First-principles data

When a neutral Al antisite on the P site (next to 4 In) in ordered In0.8Al0.2P0.6As0.4 in Imm2 (supercell of 30 atoms) is calculated with DFT (r2SCAN), the mean outward shift of the defect site's first shell of neighbours is 0.069 Å and the largest shift of a host atom is 0.145 Å.
We ran DFT (r2SCAN) on a neutral vanadium-site vacancy in TiV2Sb in P4_2/mmc (supercell of 32 atoms) and found that its mean outward shift of the defect site's first shell of neighbours is 0.033 Å and its largest shift of a host atom is 0.112 Å.
We ran DFT (r2SCAN) on a neutral Fr-site vacancy in FrK2NbO4 in I-42m (supercell of 32 atoms) and found that its mean outward shift of the defect site's first shell of neighbours is 0.151 Å and its largest shift of a host atom is 0.259 Å.
When a neutral Pd-site vacancy in BaPtPd2 in C2/m (supercell of 36 atoms) is calculated with DFT (r2SCAN), the mean outward shift of the defect site's first shell of neighbours is -0.049 Å and the largest shift of a host atom is 0.286 Å.
When a neutral Ta-on-Nb antisite in Ta6Nb2CN3 in P2/m (24-atom cell) is calculated with DFT (r2SCAN), the mean outward shift of the defect site's first shell of neighbours is -0.022 Å and the largest shift of a host atom is 0.026 Å.
We ran DFT (r2SCAN) on a neutral Mo-site vacancy (site 1 of 4) in Mo15Co in Pm-3m (supercell of 32 atoms) and found that its mean outward shift of the defect site's first shell of neighbours is -0.024 Å and its largest shift of a host atom is 0.029 Å.
We ran DFT (r2SCAN) on a neutral Cd-site vacancy (site 4 of 5) in ordered Cd0.625Zn0.375Se in Cm (supercell of 32 atoms) and found that its mean outward shift of the defect site's first shell of neighbours is -0.206 Å and its largest shift of a host atom is 0.250 Å.
When a neutral F-site vacancy in BiCrF6 in R-3 (supercell of 32 atoms) is calculated with DFT (PBEsol), the mean outward shift of the defect site's first shell of neighbours is -0.026 Å and the largest shift of a host atom is 0.391 Å.
We ran DFT (PBEsol) on a neutral Ni vacancy (next to 8 Cu and 4 Ni) in CoNi4Cu3 in P2/m (32-atom cell) and found that its mean outward shift of the defect site's first shell of neighbours is -0.018 Å and its largest shift of a host atom is 0.039 Å.